First-principles data

With the study of a defect (r2SCAN, against HSE06's band edges, with one trapped carrier's self-interaction removed), we obtain for Ga on Ge's site in BaGeN2 in Cmce a dopant formation energy at mid-gap of 0.50 eV.